Calculated properties

Formula  Space group  Method  Energy above hull (E_hull) [meV atom⁻¹]  Cohesion energy [eV/atom]  Calculated density [g/cm³]  Formation energy per atom including spin-orbit coupling [eV/atom]
TlCuMnTe2  I-4m2  r2SCAN+rVV10  0.0  3.36  7.33  -0.337